DFT results

Calculations on Si vacancy in Ag2MgSiS4 [I-4] with HSE06 (remark: further charges may be stable) yield a trap level Et − Ev (+2/+1) of 0.90 eV, a trap depth Ec − Et (+2/+1) of 2.03 eV, a trap level Et − Ev (+1/0) of 0.91 eV, a trap depth Ec − Et (+1/0) of 2.02 eV, a trap level Et − Ev (0/-2) of 1.22 eV and a trap depth Ec − Et (0/-2) of 1.71 eV.
With PET-OMAD-S (machine-learned potential), we obtain for Ba₂O₆TeZn [Fm3̄m] a polycrystalline longitudinal elastic wave velocity vl of 5.543 km s⁻¹, a polycrystalline transverse sound velocity of 3.034 km s⁻¹ and a Debye temperature derived from elastic moduli of 421.0 K.
Calculations on CrK₃MnO₈ [R3m] with r²SCAN yield a cell volume per atom of 15.6 Å^3/atom.
With r2SCAN+rVV10 shifted to the HSE06 gap, we obtain for ordered Cs₀.₄Na₀.₆Br [C2/m] a long-wavelength index of refraction of 1.66, an optical dielectric constant of 2.76, a n(589 nm) of 1.69, a double refraction at long wavelengths of 0.005, a birefringence at 589 nm of 0.006 and an Abbe number of 37.
With r²SCAN, we obtain for Cu₂Ga₂Ni₂Pt [C2/m] a (ρλ)_max (worst transport axis) of 13.1 ×10⁻¹⁶ Ω m².
Calculations on Cd₃Sc [P6₃/mmc] with r²SCAN yield a C_abs/V of a small sphere in water (400–700 nm) of 21 μm²/μm³ and a C_abs/V of a small sphere in water (700–1350 nm) of 5.2 μm²/μm³.
Calculations on AsCu₃Te₄ [I4̄2m] with r2SCAN+rVV10 yield a heat of formation of -0.04 eV atom⁻¹.
Calculations on GaHf5S8 [C2/m] with r²SCAN yield a partial DOS of Ga 4s states at EF per eV and Ga atom of 0.022, a partial DOS of Ga 4p states at EF per eV and Ga atom of 0.56, a partial DOS of Hf 5d states at EF per eV and Hf atom of 1.07 and a partial DOS of S 3p states at EF per eV and S atom of 0.11.
With HSE06, we obtain for Nb incorporated on the Ta sublattice (Nb_Ta) in NTa₃Zn₂ [P4₁32] (1-in-12 replacement) a computed HOMO-LUMO energy gap ΔEHL of 0.000 eV.
Calculations on Rb2Hg(SeO3)2 [R-3m] with r²SCAN (remark: without LO-TO splitting) yield a highest optical phonon frequency at Γ of 807 cm-1.
Calculations on amorphous boron-nitrogen-hydrogen (46 at.% B, 46 at.% N and 8 at.% H, mass density 2.975 g cm⁻³) with r2SCAN+rVV10 (remark: a learned potential made the glass; the glass is under strong stress; this method failed its lab check; its conductivities tend to be low) yield a κAF(600 K) of 3.13 W/m·K.
Calculations on Pt3Cu2 [R-3m] (at 4 GPa) with PET-OMat-S (machine-learned potential) yield a cell volume per atom of 14.0 Å^3/atom.
With r²SCAN, we obtain for Hf2V2Ru [I4/mmm] a Hf-site Vzz of 3.35 ×10²¹ V/m², an EFG asymmetry parameter η at the Hf site of 0.06, a modulus of the hafnium nuclear quadrupole coupling e²Qq/h of 273 MHz, a highest nuclear quadrupole resonance frequency of hafnium of 58.5 MHz, a V-site Vzz of 2.18 ×10²¹ V/m² and an EFG asymmetry parameter η at the V site of 0.47.
Calculations on ordered Rb₂S₀.₅Se₀.₅ [R3̄m] with r²SCAN (remark: doubtful) yield a harmonic average of the effective mass of holes over crystal directions of 2.945 mₑ.
Calculations on the Cr₂AlC(0001)/cubic CdSe(110) interface with r2SCAN+rVV10 (remark: this method failed a lab check: work of separation) yield an interfacial work of separation of 2.44 J m⁻².
With r2SCAN with HSE06 band edges, we obtain for interstitial O in Y4Al2O9 [P21/c] (in the growth that favours it most) a defect formation energy of the +2 charge state for EF at the valence band edge of 0.53 eV, a defect formation energy of the +1 charge state for EF at the valence band edge of 0.55 eV, a defect formation energy of the 0 charge state for EF at the valence band edge of 1.66 eV, a defect formation energy of the -1 charge state for EF at the valence band edge of 4.46 eV and a defect formation energy of the -2 charge state for EF at the valence band edge of 6.75 eV.